Simulation summary

ZnAl2GeO6 (P-3m1) / rVV10 / lowest zone-centre optic mode frequency (negative when imaginary): 47.70 cm^-1
WLuMgCaO$_6$ (Cm) / DFT-PBEsol / lowest zone-centre optic mode frequency (negative when imaginary): 116.2 cm^-1
CaGe (Cmcm), on the lattice of CaSn / DFT (LDA) / lowest zone-centre optic mode frequency (negative when imaginary): 78.49 cm^-1
β-BeO, +3% biaxial strain in the (110) plane / r2SCAN+D3(BJ) / lowest zone-centre optic mode frequency (negative when imaginary): 196.1 cm^-1 / average electronic part of the relative permittivity: 2.893 / long-wavelength index of refraction (isotropic average): 1.701 [experiment: unstrained BeO (hexagonal, P63mc): refractive index = 1.719 (293 K); unstrained BeO (wurtzite, P63mc): electronic permittivity = 3]
GaNiPdY$_2$ (Imm2) / PET-OMat-S (machine-learned potential) / lowest zone-centre optic mode frequency (negative when imaginary): 93.02 cm^-1
MnIr (Cmmm) / MACE-MPA-0 (machine-learned potential) (remark: not the ground state) / lowest zone-centre optic mode frequency (negative when imaginary): 49.91 cm^-1
AsCu$_3$ (Pm$\bar{3}$m) / DFT-HSE06 / lowest zone-centre optic mode frequency (negative when imaginary): -74.70 cm^-1
P$_2$S$_3$ (Pnma) / rVV10 / lowest zone-centre optic mode frequency (negative when imaginary): -109.0 cm^-1
ZrCu5P (P4/mmm) / PET-MAD-S 1.6 (machine-learned potential) / lowest zone-centre optic mode frequency (negative when imaginary): -52.61 cm^-1
BiCdF$_8$Sb (Cm), on the lattice of MgBiSbF8 / rVV10 / lowest zone-centre optic mode frequency (negative when imaginary): 42.35 cm^-1
Li5NBr2 (Immm), +3.38% shear strain between [010] and [100] / DFT-HSE06 / lowest zone-centre optic mode frequency (negative when imaginary): 76.15 cm^-1
CaCsF$_6$Sc (P$\bar{6}$) / DFT-PBEsol / lowest zone-centre optic mode frequency (negative when imaginary): 67.86 cm^-1 / average electronic part of the relative permittivity: 2.798 / long-wavelength index of refraction (isotropic average): 1.673 / birefringence (n$_e$ − n$_o$): 0.073
C$_2$Cr$_2$Nb (R$\bar{3}$m), -0.75% uniaxial strain along [1-100] / DFT-PBEsol / lowest zone-centre optic mode frequency (negative when imaginary): 146.4 cm^-1
Nb2Ru (I4/mmm) / PET-OMAD-S (machine-learned potential) / lowest zone-centre optic mode frequency (negative when imaginary): 147.0 cm^-1
tetragonal FOY, +1.5% shear strain between [110] and [001] / DFT-r2SCAN / lowest zone-centre optic mode frequency (negative when imaginary): 134.8 cm^-1 / average electronic part of the relative permittivity: 3.207 / long-wavelength index of refraction (isotropic average): 1.791 [experiment: unstrained FOY (tetragonal, P4/nmm): refractive index = 1.682 (at 589 nm, least principal value)]
indium gallium aluminum phosphide (In$_2$GaAlP$_4$) (Pm) / DFT-HSE06 / lowest zone-centre optic mode frequency (negative when imaginary): 59.15 cm^-1
Al5P2As3 (Imm2) / DFT-PBEsol / lowest zone-centre optic mode frequency (negative when imaginary): 76.57 cm^-1 / average electronic part of the relative permittivity: 9.018 / Tr(κ$_L$)/3 at 300 K: 37.55 W/m-K / κ$_l$,avg (300 K, no isotope scattering): 37.55 W/m-K / long-wavelength index of refraction (isotropic average): 3.003
AsNbP$_2$Ta$_2$ (Amm2) / DFT-HSE06 / lowest zone-centre optic mode frequency (negative when imaginary): 138.3 cm^-1
BaCa$_2$O$_2$SrTe$_2$ (P3m1) / DFT-PBEsol / lowest zone-centre optic mode frequency (negative when imaginary): 45.97 cm^-1 / average electronic part of the relative permittivity: 4.834 / long-wavelength index of refraction (isotropic average): 2.199 / birefringence (n$_e$ − n$_o$): -0.043
Ag$_3$CuIn$_2$ (P2/m) / DFT-HSE06 / lowest zone-centre optic mode frequency (negative when imaginary): 63.02 cm^-1
AgB$_2$CuS$_2$Se$_2$ (C2), +1.6% biaxial strain in the (010) plane / DFT-PBEsol / lowest zone-centre optic mode frequency (negative when imaginary): 33.26 cm^-1 / average electronic part of the relative permittivity: 9.226 / long-wavelength index of refraction (isotropic average): 3.037
AlCu$_2$InSe$_4$ (I$\bar{4}$), +0.75% biaxial strain in the (001) plane / DFT-r2SCAN / lowest zone-centre optic mode frequency (negative when imaginary): 59.88 cm^-1
CdIn2GeN4 (I-42m) / DFT-PBEsol / lowest zone-centre optic mode frequency (negative when imaginary): 112.5 cm^-1
wadsleyite (Mg$_2$O$_4$Si) / DFT-HSE06 / lowest zone-centre optic mode frequency (negative when imaginary): 186.8 cm^-1
GeMg$_2$P$_4$Si (I$\bar{4}$), on the lattice of Mg2SnSiP4 / MACE-MPA-0 (machine-learned potential) / lowest zone-centre optic mode frequency (negative when imaginary): 125.0 cm^-1
K2BeGeCl6 (R3) / PET-OMat-S (machine-learned potential) / lowest zone-centre optic mode frequency (negative when imaginary): 29.21 cm^-1
AuHfPd$_2$ (I4/mmm) / DFT-r2SCAN / lowest zone-centre optic mode frequency (negative when imaginary): 100.3 cm^-1
NbPd$_3$V$_2$ (P4/mmm) / DFT-PBEsol / lowest zone-centre optic mode frequency (negative when imaginary): 86.68 cm^-1 / e-ph resistivity at 300 K (I ∥ ab): 18.49 uOhm cm / c-axis resistivity due to electron-phonon scattering at 300 K: 18.04 uOhm cm / electron-phonon interaction constant lambda: 0.479 / electron mean free path at 300 K: 4.680 nm
SiGe (P63mc), -0.5% biaxial strain in the (10-10) plane / Tersoff (force field) / lowest zone-centre optic mode frequency (negative when imaginary): 86.24 cm^-1
InCu$_2$BTe$_2$Se$_2$ (P1) / DFT-r2SCAN / lowest zone-centre optic mode frequency (negative when imaginary): 57.49 cm^-1
Ag$_3$Pt (Pm$\bar{3}$m), +2% uniaxial strain along [111] / DFT-r2SCAN (remark: doubtful: differences from other cells or methods may come from unequal k-meshes, smearings or other settings) / lowest zone-centre optic mode frequency (negative when imaginary): 105.7 cm^-1
ZrNiB4 (Cmmm) / DFT-PBEsol / lowest zone-centre optic mode frequency (negative when imaginary): 156.9 cm^-1 / electron-phonon interaction constant lambda: 0.340 / electron mean free path at 300 K: 7.707 nm